DFT results

| crystal | symmetry | case | method | remark | result |
|---|---|---|---|---|---|
| monoclinic HfO2 | No. 14 | Sn–Cu defect pair (Sn_Hf–Cu_i) | DFT (r2SCAN) | - | transition level above valence band (+3/+2) 0.36 eV; transition level above valence band (+2/+1) 1.70 eV; transition level above valence band (+1/-1) 3.40 eV |
| Mg2Ti3O8 | No. 186 | H interstitial | r²SCAN with HSE06 band edges | further charges may be stable | transition level above valence band (+1/0) 3.71 eV; transition level below conduction band (+1/0) 0.68 eV |
| ErBi2O4Cl | No. 123 | Bi vacancy defect | hybrid DFT (HSE06) | 4f levels left out | transition level above valence band (0/-3) 1.19 eV; transition level below conduction band (0/-3) 1.26 eV |
| MgCd2Te3 | No. 9 | Ni dopant on a Mg site | r²SCAN+rVV10 with HSE06 band edges | - | transition level above valence band (+1/0) 0.18 eV; transition level below conduction band (+1/0) 1.97 eV; transition level above valence band (0/-1) 1.46 eV; transition level below conduction band (0/-1) 0.69 eV |
| MgHg2Se3 | Imm2 | Se vacancy, site 4d at 0 0.16 0.25 | DD-RSH-CAM | further charges may be stable | transition level above valence band (+2/0) 1.26 eV; transition level below conduction band (+2/0) 0.07 eV |
| ScInS2 | R-3m | Ni on Sc's site | hybrid DFT (HSE06) | further charges may be stable | transition level above valence band (-1/-2) 0.61 eV; transition level below conduction band (-1/-2) 0.22 eV |
| C8H20Cl4N2Pb | P21/c | S on Cl's site, site 4e at 0.04 0.69 0.22 | hybrid DFT (HSE06) | further charges may be stable; By its imaginary polar vibration the perfect crystal would distort at 0 K, and these numbers are for the undistorted form | transition level above valence band (+1/0) 0.93 eV; transition level below conduction band (+1/0) 2.96 eV; transition level above valence band (0/-1) 1.02 eV; transition level below conduction band (0/-1) 2.88 eV |
| CaO2 | No. 15 | Cl dopant on an O site | r²SCAN with HSE06 band edges | - | transition level above valence band (+1/0) 1.41 eV; transition level below conduction band (+1/0) 3.89 eV; transition level above valence band (0/-1) 1.88 eV; transition level below conduction band (0/-1) 3.43 eV |
| α-Si3N4 | P31c | Mn on Si's site, site 6c at 0.08 0.51 0 | r²SCAN with HSE06 band edges | further charges may be stable | transition level above valence band (+1/0) 1.41 eV; transition level below conduction band (+1/0) 4.73 eV; transition level above valence band (0/-1) 2.39 eV; transition level below conduction band (0/-1) 3.75 eV; transition level above valence band (-1/-2) 3.70 eV; transition level below conduction band (-1/-2) 2.44 eV |
| ZrGe2O6 | C2/c | Al on Zr's site | r²SCAN with HSE06 band edges | - | transition level above valence band (+1/0) 1.06 eV; transition level below conduction band (+1/0) 4.99 eV; transition level above valence band (0/-1) 1.61 eV; transition level below conduction band (0/-1) 4.44 eV |
| MgNH | P6/m | interstitial H | r²SCAN with HSE06 band edges | - | transition level above valence band (+1/-1) 2.85 eV; transition level below conduction band (+1/-1) 0.66 eV |
| Os2Si3 | Pbcn | P on Si's site, site 8d at 0.13 0.4 0.4 | r²SCAN with HSE06 band edges | - | transition level above valence band (+1/0) 1.42 eV; transition level below conduction band (+1/0) 0.00 eV |
| orthorhombic perovskite SrSnO3 | No. 62 | native O interstitial | r²SCAN with HSE06 band edges | further charges may be stable | transition level above valence band (+1/0) 0.98 eV; transition level below conduction band (+1/0) 2.55 eV; transition level above valence band (0/-2) 3.09 eV; transition level below conduction band (0/-2) 0.45 eV |
| Li6NBr3 | No. 73 | native Li interstitial | hybrid DFT (HSE06) | - | transition level above valence band (+1/0) 3.40 eV; transition level below conduction band (+1/0) 0.08 eV |
| P2N6H10S | No. 14 | N vacancy defect | DD-RSH-CAM | further charges may be stable | transition level above valence band (+1/-1) 3.87 eV; transition level below conduction band (+1/-1) 3.44 eV |
| Cu3In2GaSe6 | No. 5 | H interstitial | r²SCAN with HSE06 band edges | further charges may be stable | transition level above valence band (+1/-1) 0.91 eV; transition level below conduction band (+1/-1) 0.04 eV |
| Ca6GaN5 | No. 193 | Li dopant on a Ca site | hybrid DFT (HSE06) | - | transition level above valence band (0/-1) 0.59 eV; transition level below conduction band (0/-1) 1.04 eV |
| BaLaAgSe2S | No. 63 | Se vacancy defect | DD-RSH-CAM | further charges may be stable | transition level above valence band (+2/+1) 1.45 eV; transition level below conduction band (+2/+1) 1.16 eV; transition level above valence band (+1/0) 1.88 eV; transition level below conduction band (+1/0) 0.73 eV |
| Sc2SeS2 | No. 71 | Mg dopant on a Sc site | DD-RSH-CAM | further charges may be stable | transition level above valence band (+1/-1) 0.29 eV; transition level below conduction band (+1/-1) 2.17 eV |
| K5Na3Mo4O16 | No. 1 | H interstitial | r²SCAN with HSE06 band edges | - | transition level above valence band (+1/-1) 4.36 eV; transition level below conduction band (+1/-1) 1.52 eV |
| MgBe2S3 | No. 9 | Mg vacancy defect | hybrid DFT (HSE06) | - | transition level above valence band (0/-2) 1.66 eV; transition level below conduction band (0/-2) 2.46 eV |
| Rb2MoO2F4 | No. 40 | F vacancy defect, Wyckoff site 8c, atomic coordinates 0.07, 0.38, 0.74 | r²SCAN with HSE06 band edges | - | transition level above valence band (+1/0) 4.17 eV; transition level below conduction band (+1/0) 0.94 eV |
| In3(PO4)2 | No. 220 | Cl dopant on an O site, 48e (0.04, 0.38, 0.13) | DD-RSH-CAM | - | transition level above valence band (+1/-1) 3.72 eV; transition level below conduction band (+1/-1) 1.98 eV |
| K2ThSeS2 | No. 12 | Se vacancy defect | hybrid DFT (HSE06) | further charges may be stable | transition level above valence band (+2/+1) 2.13 eV; transition level below conduction band (+2/+1) 1.53 eV; transition level above valence band (+1/0) 3.05 eV; transition level below conduction band (+1/0) 0.62 eV |
| Cu2In2Se3S | No. 5 | Mg dopant on an In site | r²SCAN with HSE06 band edges | - | transition level above valence band (0/-1) 0.04 eV; transition level below conduction band (0/-1) 0.84 eV |
| PdSe | No. 135 | Li interstitial | hybrid DFT (HSE06) | - | transition level above valence band (+1/0) 0.91 eV; transition level below conduction band (+1/0) 0.01 eV |
| ScVO4 | No. 63 | N dopant on an O site, 8g site at (0.24, 0.98, 0.25) | hybrid DFT (HSE06) | - | transition level above valence band (+1/0) 1.31 eV; transition level below conduction band (+1/0) 3.32 eV; transition level above valence band (0/-1) 2.26 eV; transition level below conduction band (0/-1) 2.36 eV |
| CdZn3Se4 | No. 115 | Li dopant on a Cd site | DD-RSH-CAM | further charges may be stable | transition level above valence band (+1/-1) 0.13 eV; transition level below conduction band (+1/-1) 2.57 eV |
| AuGaS2 | No. 9 | Fe dopant on a Ga site | r²SCAN with HSE06 band edges | - | transition level above valence band (0/-1) 0.77 eV; transition level below conduction band (0/-1) 1.38 eV |
| chalcopyrite MgGeP2 | - | Ge antisite on the P site | r²SCAN with HSE06 band edges | - | transition level above valence band (+1/0) 0.29 eV; transition level below conduction band (+1/0) 1.82 eV; transition level above valence band (0/-1) 1.04 eV; transition level below conduction band (0/-1) 1.07 eV |
| amorphous Zr33.33O66.67 | - | Rh dopant on a Zr site, site-to-site average | hybrid DFT (HSE06) | this method failed its lab check; a learned potential made the glass | transition level above valence band (+1/0) 1.36 eV; transition level below conduction band (+1/0) 3.85 eV; transition level above valence band (0/-1) 1.95 eV; transition level below conduction band (0/-1) 3.26 eV; transition level above valence band (-1/-2) 3.40 eV; transition level below conduction band (-1/-2) 1.81 eV |
| La2SiO4Se | Pbcm | Mg on La's site, site 4d at 0.38 0.54 0.25 | hybrid DFT (HSE06) | further charges may be stable | transition level above valence band (+1/-1) 0.81 eV; transition level below conduction band (+1/-1) 2.94 eV |